monoclinic O8V2W in Cm, W_V, site at 0.38 0 0.21, multiplicity 2, Wyckoff letter a by DFT-HSE06 (remark: further charges may be stable) -> E(+/0) - E_VBM 2.37 eV, donor ionization energy (+/0) 0.29 eV
NiAs-type barium monoxide, C_O by r2SCAN with HSE06 band edges -> E(−/2−) - E_VBM 3.49 eV
B-type dysprosium(III) oxide, v_O, on the 4i (0.03, 0, 0.66) site by DFT-HSE06 (remark: 4f levels left out) -> E(2+/+) - E_VBM 3.75 eV, E_CBM - E(2+/+) 1.81 eV, E(+/0) - E_VBM 4.29 eV, donor ionization energy (+/0) 1.27 eV, acceptor ionization energy (0/−) 5.16 eV, E_CBM - E(0/−) 0.40 eV
diamond cubic silicon in Fd-3m, H_i-Bi_Si by DFT-r2SCAN (remark: at or just beyond a band edge in HSE06) -> E(2+/0) - E_VBM -0.27 eV